Simulation summary

PET-OMAD-S (machine-learned potential) predicts that Sc₃AgIr₂ (space group P3̄m1) has a B0 of 137 GPa.

PBEsol predicts that chalcopyrite copper aluminum selenide (space group I4̄2d) has a B0 of 73 GPa. When it is measured, the bulk modulus is 84 GPa (chalcopyrite).

r2SCAN predicts that La₃Ru₂ (space group R3̄c) has a B0 of 42 GPa.

r2SCAN predicts that Y₇CoAl₂₄O₄₈ (space group C2) has a B0 of 159 GPa.